Simulation summary

According to LDA, Re3B (No. 63) (10 GPa) has a D(E) averaged from about 0.2 eV below to about 0.2 eV above E_F of 0.545 states/eV per atom.